Simulation summary

Q: What does r²SCAN give for Ta3Li2 [No. 139]?
A: The unit cell volume is 175.1 Å³ and the number of formula units Z is 2.

Task: estimate the GGA-PBEsol result for LiFeI4 [I-4].
Answer: conventional cell volume (Z = 2) 440.4 Å³

Task: estimate the MACE-MPA-0 (machine-learned potential) result for ordered Ga0.5Al0.5As [No. 26].
Answer: cell volume V (8 atoms) 189.2 Å³

Task: estimate the GGA-PBEsol result for ZnZrPbO5 [No. 2].
Answer: volume of the unit cell 205.4 Å³, number of atoms in the cell 16 and volume per atom 12.84 Å³

Task: estimate the r²SCAN result for InBN2 [No. 156].
Answer: unit cell volume 42.24 Å³ and number of atoms in the cell 4

Q: What does r2SCAN+rVV10 give for CaPd5SiAs2 [No. 63]?
A: The cell volume (36 atoms) is 630.0 Å³ and the volume per atom is 17.50 Å³.

Task: estimate the PET-OMat-S (machine-learned potential) result for TiNbGe2 [No. 65].
Answer: unit cell volume 134.1 Å³ and number of formula units Z 2

Task: estimate the GGA-PBE result for Mg2Sn2SiO8 [C2/m].
Answer: unit cell volume 305.7 Å³, number of atoms in the cell 26 and volume per atom 11.76 Å³

Task: estimate the GGA-PBEsol result for Ba2Cu2STeSe [No. 8].
Answer: volume of the unit cell (Z = 2) 348.6 Å³

Q: What does r2SCAN+rVV10 give for LiSr2BiTe [No. 194]?
A: The cell volume V (Z = 2) is 323.5 Å³.

Q: What does OFR2 give for Li2CaMg3Au6 [No. 65]?
A: The cell volume V is 423.2 Å³, the number of atoms in the cell is 24 and the volume per atom is 17.63 Å³.

Q: What does r²SCAN give for InAlBi2 [I-42d]?
A: The volume of the conventional unit cell is 563.5 Å³ and the number of atoms in the cell is 16.

Task: estimate the r2SCAN+U+rVV10 result for NiCoScF7 [Pna21].
Answer: unit-cell volume 439.6 Å³ and number of atoms in the cell 40

Q: What does r²SCAN give for InBiF4 [Cmmm]?
A: The volume of the unit cell (Z = 2) is 257.1 Å³.

Task: estimate the rVV10 result for Ti2Sn3S6Se4 [No. 12].
Answer: conventional cell volume (Z = 2) 715.9 Å³ and volume per atom 23.86 Å³

Task: estimate the HSE result for Ba2Ag2SeTeF2 [No. 99].
Answer: conventional cell volume (Z = 1) 191.1 Å³